DFT results

At the r2SCAN meta-GGA level, Cr$_{2}$MnB$_{2}$ [P4/mbm] shows a cell volume V (10 atoms) of 89.80 Å³.
At the r2SCAN meta-GGA level, Mo2NiCuAl4 [Amm2] shows a cell volume V (16 atoms) of 219.3 Å³.
At the r2SCAN+D3 level, Sn2Ta2O7 [Fd-3m] shows a cell volume V of 1192 Å³ and a number of formula units Z of 8.
At the r2SCAN meta-GGA level, NiGeSi$_{3}$B$_{28}$As$_{30}$ [Cm] shows a cell volume V (126 atoms) of 1782 Å³.
According to r2SCAN meta-GGA, LuBi$_{2}$O$_{4}$Cl [P4/mmm] has a cell volume V (Z = 1) of 131.8 Å³.
According to GFN1-xTB (tight binding), In5As4P [Imm2] has a cell volume V of 555.0 Å³, a number of formula units Z of 2 and a volume per atom of 27.75 Å³.
At the PET-OMat-S (machine-learned potential) level, Sc$_{4}$Ru$_{3}$Pd [Cmmm] shows a cell volume V (Z = 2) of 270.2 Å³.
At the HSE06 hybrid DFT level, LiNbO$_{3}$ [P4mm] shows a cell volume V (Z = 1) of 62.24 Å³.
According to r2SCAN meta-GGA, VCo$_{2}$Ni [P4/mmm] has a cell volume V (4 atoms) of 43.52 Å³ and a volume per atom of 10.88 Å³.
According to r2SCAN+D4, Ga2Al3PSb4 [R3m] has a cell volume V (hexagonal axes) of 809.9 Å³ and a number of formula units Z of 3.
According to LDA+U, La$_{2}$Hf$_{2}$O$_{7}$ [C2/m] has a cell volume V (Z = 2) of 380.1 Å³ and a volume per atom of 17.28 Å³.
At the r2SCAN+U level, Ti$_{2}$O$_{3}$ [Cmcm] shows a cell volume V (Z = 4) of 218.8 Å³.